1. Cl9Cu2NiRb3 [#164]: r2SCAN+U cell volume per atom 23.0 Å3/atom
2. AlBiGaP [#9]: PET-MAD-S 1.6 (machine-learned potential) cell volume per atom 25.5 Å3/atom